Calculated properties

| Compound | Space group | Theory | Result |
|---|---|---|---|
| YCu4Zn8 | I4/mmm | r²SCAN | Y 4d projected DOS at the Fermi level (states/eV per Y atom) 1.42; Cu 3d projected DOS at the Fermi level (states/eV per Cu atom) 0.13; Zn 3d projected DOS at the Fermi level (states/eV per Zn atom) 0.009 |
| tetragonal Sc$_{2}$ZrZn | P4/mmm | r²SCAN | Sc 3d projected DOS at the Fermi level (states/eV per Sc atom) 0.88; Zr 4d projected DOS at the Fermi level (states/eV per Zr atom) 1.02; Zn 3d projected DOS at the Fermi level (states/eV per Zn atom) 0.013 |
| monoclinic Ca$_{2}$Au$_{2}$Zn$_{3}$ | C2/m | r²SCAN | Ca 3d projected DOS at the Fermi level (states/eV per Ca atom) 0.46; Au 5d projected DOS at the Fermi level (states/eV per Au atom) 0.041; Zn 3d projected DOS at the Fermi level (states/eV per Zn atom) 0.006 |
| orthorhombic La$_{2}$Pd$_{3}$Ge$_{5}$ | Ibam | r²SCAN | La 5d projected DOS at the Fermi level (states/eV per La atom) 0.35; La 4f projected DOS at the Fermi level (states/eV per La atom) 0.11; Pd 4d projected DOS at the Fermi level (states/eV per Pd atom) 0.26; Ge 4s projected DOS at the Fermi level (states/eV per Ge atom) 0.067; Ge 4p projected DOS at the Fermi level (states/eV per Ge atom) 0.28 |